TaAu (space group No. 51) was studied in PBEsol, where its ΔE_f equals -0.06 eV per atom. La8Rh3Ir2 (space group No. 12) was studied in r²SCAN, where its ρλ product along the least favorable axis equals 32.0 ×10⁻¹⁶ Ω m² and its transport spin polarization equals 23 %. KLi4Pd3F12 (space group No. 204) was studied in r²SCAN, where its net spin moment equals 0.05 μB/atom. KAuSn3 (space group No. 107) was studied in r²SCAN, where its R at λ = 450 nm equals 52 %, its R at λ = 550 nm equals 48 %, its R at λ = 633 nm equals 50 % and its R at λ = 650 nm equals 51 %. LaAu4Zn2 (space group I4/mmm) was studied in r²SCAN, where its ħω_p (intraband, unscreened) equals 5.27 eV, its lowest principal unscreened plasma frequency equals 5.09 eV, its lowest plasmon frequency equals 11.54 eV, its negative of the ratio of the real to the imaginary part of the permittivity at 633 nm equals 0.34, its solar absorptance at zero transmittance equals 37 % and its visible light transmittance of a 10 nm film equals 23 %. Within r2SCAN + spin-orbit coupling, n-type carriers in KBe2B3O7 (space group No. 15) is found to have a Seebeck coefficient at 300 K and a carrier concentration of 1e+18 cm⁻³ of -424 uV/K, a Seebeck coefficient at 300 K and a carrier concentration of 1e+19 cm⁻³ of -232 uV/K and a Seebeck coefficient at 300 K and a carrier concentration of 1e+20 cm⁻³ of -78 uV/K. Within r2SCAN+rVV10 with HSE06 band edges, a missing Ga atom (v_Ga) in BaGa2Se4 (space group No. 66) is found to have a N_unpaired (q = +2) of 1, a N_unpaired (q = +1) of 0.00, a N_unpaired (q = 0) of 1, a N_unpaired (q = -1) of 0.00, a N_unpaired (q = -2) of 1 and a N_unpaired (q = -3) of 0.00. platinum disulfide (PtS2) (space group No. 164) was studied in perturbation theory (r2SCAN), where its high-frequency dielectric constant ε_∞ used in the AMSET calculation equals 14.9.